DFT results

La4Al2O9 [P21/c], La on Al's site, site 4e at 0.15 0.19 0.62
functional: r2SCAN with HSE06 band edges
zero phonon line (electron capture at charge +1): 4.65 eV
relaxation energy (electron capture at charge +1): 1.42 eV
mean phonon energy (electron capture at charge +1): 53 meV
lower bound on the Huang Rhys factor (electron capture at charge +1): 26.6
classical barrier to nonradiative capture (electron capture at charge +1): 1.84 eV
emission peak if radiative (electron capture at charge +1): 3.23 eV